Computed values

formula & space group & method & remark & result \\
\hline
orthorhombic CuHg$_2$AlTe$_4$ & Pmn2$_1$, #31 & r2SCAN & - & total magnetic moment per formula unit 0.00 μB \\
tetragonal Al$_2$BiP & I-42d, #122 & r²SCAN+rVV10 & - & total magnetic moment 0.00 μB per formula unit \\
LaCeInGe2 & Cmmm & LDA & another spin order may be lower & magnetic moment per formula unit 0.51 μB \\
cubic Sr$_2$FeTaO$_6$ & Fm-3m, #225 & HSE06 & other calculations of this phase find no net moment & net magnetic moment 5.0 μB per formula unit \\
Cs2YAuBi2 & Ibam & r2SCAN & - & total spin moment per formula unit 0.00 μB \\
rhombohedral CdInPSe & R3m, #160 & r2SCAN & - & net magnetic moment 0.00 μB/formula unit \\
rhombohedral BaPoF$_6$ & R-3, #148 & r2SCAN & - & net moment 0.00 μB per formula unit \\
rhombohedral Ti$_6$InPb & R-3m, #166 & r2SCAN & - & magnetic moment 4.38 μB/formula unit \\
tetragonal NiPt$_9$Zn$_2$ & P4/mmm, #123 & r2SCAN & - & net magnetic moment 0.00 μB/formula unit \\
monoclinic FePb$_2$TaO$_6$ & C2/m, #12 & PBEsol & other calculations of this phase find no net moment & magnetic moment 5.00 μB per formula unit \\
tetragonal Zr$_2$MnZn & P4/mmm, #123 & r2SCAN & - & total magnetic moment per formula unit 0.00 μB \\
Rb2BaPuF8 & I-4m2 & r2SCAN & - & total magnetic moment 4.00 μB per formula unit \\
TaFe6P4 & P-6m2 & r2SCAN & - & net moment 0.00 μB per formula unit \\
tetragonal LiCuO & I4/mmm, #139 & r²SCAN+rVV10 & - & magnetic moment 0.00 μB per formula unit \\
monoclinic Ag$_3$OsBr$_6$Cl$_2$ & C2/m, #12 & r²SCAN+rVV10 & - & magnetic moment per formula unit 0.00 μB \\
trigonal AgNiAlF$_6$ & P321, #150 & PBE+U & another spin order may be lower & total magnetic moment 2.00 μB/formula unit \\
GaTaO3 & C2/m & HSE06 & - & magnetic moment 0.00 μB/formula unit \\
Ca2Ag2Zn & Immm & r2SCAN & - & total spin moment 0.00 μB per formula unit \\
orthorhombic tungsten(VI) dioxydiiodide & Imm2, #44 & HSE06+D3 & - & total magnetic moment 0.00 μB/formula unit \\
CoNi3Cu8 & P-3m1 & PBEsol & another spin order may be lower & magnetic moment 2.52 μB/formula unit \\
trigonal Pt$_3$CTe & P-3m1, #164 & r²SCAN+rVV10 & - & net magnetic moment 0.00 μB/formula unit \\
orthorhombic ScTa$_2$C$_3$ & Immm, #71 & r2SCAN & - & net magnetic moment 0.00 μB per formula unit \\
tetragonal Ru$_4$Be$_3$Si & P4/mmm, #123 & r2SCAN & - & net magnetic moment 0.00 μB per formula unit \\
Na2ReBr6 & P42/mnm & r²SCAN+rVV10 & - & total spin moment 0.00 μB per formula unit \\
CdZn7P16 & C2 & r²SCAN+rVV10 & - & net moment 0.00 μB/formula unit \\
CoNiSi & F-43m & WC & another spin order may be lower & total spin moment 1.59 μB per formula unit \\
Ni2MnFe & Pmm2 & mBEEF & another spin order may be lower & net magnetic moment 7.43 μB/formula unit \\
tetragonal YOs$_2$Si$_2$ & I4/mmm, #139 & r2SCAN & - & net magnetic moment 0.00 μB per formula unit \\
Mn2Pd3 & Cmmm & r2SCAN & - & total spin moment 0.00 μB per formula unit \\
triclinic PbTe$_8$Se$_7$O$_{32}$ & P1, #1 & r²SCANh & - & net moment 0.00 μB per formula unit \\
Ni3Pt & P63/mmc & r2SCAN & - & net magnetic moment 2.82 μB per formula unit \\
KWPN4 & I-4 & PBE & - & total magnetic moment per formula unit 0.00 μB \\